Calculated properties

| Crystal | Space group | System | Theory | Volume [Å³/atom] |
|---|---|---|---|---|
| LuHoGe2O7 | P4_12_12, #92 | random-alloy phase | r2SCAN meta-GGA | 12.7 |